First-principles data

crystal	symmetry	measured	theory	result
RbInW₂O₈	P3̄m1	-	r²SCAN	G 18.3 GPa; E-modulus 46.2 GPa; Poisson's ratio 0.26; calculated density 5.10 g/cc; bulk modulus B 26.5 GPa; universal elastic anisotropy (A_U) 1.2
NaFe₃Zr₂O₉	P3̄c1	-	r²SCAN	G 71 GPa; E-modulus 188 GPa
GdIrAl₂	Cmcm	-	r²SCAN	G 50 GPa; E-modulus 128 GPa
Ti₆PtZn	Pm3̄	-	r²SCAN	G 58.4 GPa; E-modulus 154 GPa; Poisson's ratio 0.31; calculated density 7.11 g/cc; bulk modulus B 138 GPa; universal elastic anisotropy (A_U) 0.19
RbGaSe₂	C2/c	-	r²SCAN+rVV10	G 14 GPa; E-modulus 36 GPa
Ti₂FeNiIr₂Ga₂	P4̄m2	-	r²SCAN	G 57.2 GPa; E-modulus 157 GPa; Poisson's ratio 0.37; calculated density 11.3 g/cc; bulk modulus B 199 GPa; universal elastic anisotropy (A_U) 6.0
Ca₂Pd₃CuAs₄	P4̄m2	-	r²SCAN	G 22.4 GPa; E-modulus 62.3 GPa; Poisson's ratio 0.39; calculated density 6.73 g/cc; bulk modulus B 95.9 GPa; universal elastic anisotropy (A_U) 0.18
SmCu₄Al₈	I4/mmm	-	r²SCAN	G 73.2 GPa; E-modulus 181 GPa; Poisson's ratio 0.23; calculated density 5.24 g/cc; bulk modulus B 113 GPa; universal elastic anisotropy (A_U) 0.02
Y₄Ni₃Si	Pmm2	-	r²SCAN	G 25.1 GPa; E-modulus 68.2 GPa; Poisson's ratio 0.36; calculated density 5.60 g/cc; bulk modulus B 79.8 GPa; universal elastic anisotropy (A_U) 0.58
Nd₃AgSiS₇	P6₃	-	r²SCAN	G 36.5 GPa; E-modulus 93.7 GPa; Poisson's ratio 0.28; calculated density 4.95 g/cc; bulk modulus B 71.3 GPa; universal elastic anisotropy (A_U) 0.03
Ba₄PtN	C2/m	-	r²SCAN+rVV10	G 5.6 GPa; E-modulus 15.2 GPa; Poisson's ratio 0.36; calculated density 5.28 g/cc; bulk modulus B 17.2 GPa; universal elastic anisotropy (A_U) 15
scheelite-type SrMoO₄	I4₁/a	shear modulus = 36.37 GPa (298 K, Hill average from single-crystal elastic constants, ultrasonic pulse), Young's modulus = 87 GPa, Poisson's ratio = 0.3, density = 4.662 g/cm³ (298 K), bulk modulus = 69.86 GPa (298 K, adiabatic, Hill average from single-crystal elastic constants, ultrasonic pulse)	r²SCAN	G 35.7 GPa; E-modulus 92.1 GPa; Poisson's ratio 0.29; calculated density 4.69 g/cc; bulk modulus B 72.8 GPa; universal elastic anisotropy (A_U) 0.40
Ir₈Pd	I4/mmm	-	r²SCAN	G 203 GPa; E-modulus 510 GPa; Poisson's ratio 0.26; calculated density 21.3 g/cc; bulk modulus B 351 GPa; universal elastic anisotropy (A_U) 0.13
ScPdAg	Cmcm	-	r²SCAN	G 33.0 GPa; E-modulus 90.1 GPa; Poisson's ratio 0.37; calculated density 8.21 g/cc; bulk modulus B 111 GPa; universal elastic anisotropy (A_U) 2.2
GeSb2Se4	R-3m	-	r²SCAN+rVV10	G 26.1 GPa; E-modulus 64.3 GPa; Poisson's ratio 0.23; calculated density 5.85 g/cc; bulk modulus B 37.3 GPa; universal elastic anisotropy (A_U) 1.2
Ta₄Fe₄Si₇	I4/mmm	-	r²SCAN	G 132 GPa; E-modulus 326 GPa; Poisson's ratio 0.24; calculated density 9.69 g/cc; bulk modulus B 208 GPa; universal elastic anisotropy (A_U) 0.07